Cl5CuFLiSr (space group P1)
functional: SevenNet-0 (machine-learned potential)
unit cell volume (9 atoms): 200.7 Å³

AgRh2Sn (space group Fm-3m)
functional: HSE06
unit cell volume (16 atoms): 251.7 Å³
volume per atom: 15.73 Å³

In2Mg6Zn (space group P-62m)
functional: r²SCAN
unit cell volume: 192.9 Å³
number of formula units Z: 1

CoGaTi2 (space group F-43m)
functional: r²SCAN
remark: doubtful
unit cell volume (16 atoms): 226.1 Å³